Simulation summary

* La2Pd3CuZn4 in P-4m2: DFT-r2SCAN formation energy -0.6 eV/atom
* 6R-calcium digermanide: DFT-r2SCAN formation energy -0.6 eV/atom
* CsBiS2 in R3m: WC formation energy -0.8 eV/atom
* Zr6MnNi in I4/mmm: DFT-r2SCAN formation energy 0.0 eV/atom
* LaTi2B2 in I4/mmm: OFR2 formation energy -0.2 eV/atom
* MgZnPtO4 in Imma: SevenNet-l3i5 (machine-learned potential) formation energy -1.4 eV/atom
* AgCuZnSiTe4 in I-4: DFT (LDA) formation energy -0.1 eV/atom
* CuInHfS3 in P21/m: DFT-r2SCAN formation energy -1.1 eV/atom
* Ca2YZn3 in P4/mmm: DFT-r2SCAN formation energy -0.3 eV/atom
* CdGa2PbAs4 in I-42m: PET-OMat-S+D3(BJ) (machine-learned potential) formation energy -0.1 eV/atom
* Cs3U2NpSe6 in C2/m: r²SCAN+rVV10 formation energy -1.7 eV/atom
* In3Al3P5Sb in Cm: DFT-PBEsol formation energy -0.3 eV/atom